According to PBEsol, ilmenite sodium bismuthate has a unit cell volume (hexagonal axes, Z = 6) of 436.1 Å³.
According to PET-OMat-S (machine-learned potential), CoNiO2 (space group P2/m) (remark: doubtful) has a unit cell volume (4 atoms) of 38.55 Å³.
At the r2SCAN level, MgBe2Te3 (space group Cmc2_1) shows a conventional cell volume (24 atoms) of 623.0 Å³ and a volume per atom of 25.96 Å³.
At the r2SCAN+U level, Ba5FeMo4O20 (space group I4_1/a) shows a unit cell volume of 1990 Å³ and a number of atoms in the cell of 120.
According to HSEsol, Mn6Si (space group R-3m) (remark: doubtful: the run may have ended in a false, metastable or unconverged electronic or spin state) has a unit cell volume (hexagonal axes, 21 atoms) of 323.8 Å³.
According to SCAN, BaCaAuSb (space group F-43m) has a cell volume V of 490.9 Å³ and a number of formula units Z of 4.
According to r2SCAN+rVV10, Li2Cd2AsI3 (space group P-4m2) has a cell volume of 260.6 Å³ and a number of atoms in the cell of 8.
According to PBEsol, Ta2V4N3 (space group C2/m) has a cell volume (Z = 2) of 201.7 Å³.
According to rev-vdW-DF2, TaGeAs (space group P3_212) has a unit-cell volume (Z = 3) of 151.9 Å³.
At the PBEsol level, Ti2Ni4P3 (space group Amm2) shows a cell volume (18 atoms) of 210.4 Å³.
At the r2SCAN level, tau-boride Ti3Co20B6 shows a cell volume V (Z = 4) of 1144 Å³.
According to HSE06+D3, YHAt2 (space group P6_3/mmc) has a volume of the unit cell of 229.0 Å³ and a number of atoms in the cell of 8.
At the HSE06+D3(BJ) level, In2AlGaSe3Te (space group Pm) shows a cell volume V of 216.2 Å³ and a number of formula units Z of 1.
At the r2SCAN level, TaVO4 (space group Pmc21) shows a cell volume V of 146.5 Å³ and a number of formula units Z of 2.
According to r2SCAN, NiGeO3 (space group R-3) has a unit cell volume (hexagonal axes) of 287.7 Å³ and a number of formula units Z of 6.
At the PET-OMat-S (machine-learned potential) level, Ag2Cu5 (space group I4/mmm) shows a volume of the unit cell (14 atoms) of 189.5 Å³ and a volume per atom of 13.53 Å³.